Compound; Symmetry; Case; Functional; Frequency at 50% cumulative lattice thermal conductivity for 100 nm grains [cm^-1]; Frequency at 90% cumulative lattice thermal conductivity for 100 nm grains [cm^-1]
Sr2WN3; P-1, #2; 300 K; DFT-r2SCAN; 62; 169
SrGaPO; P6_3mc, #186; 300 K; DFT-r2SCAN; 96; 172
Al2Se2S; I4_1md, #109; 300 K; r2SCAN+rVV10; 44; 168
Cu3Mg2SbO6; R-3c; at 600 K; DFT-r2SCAN; 115; 299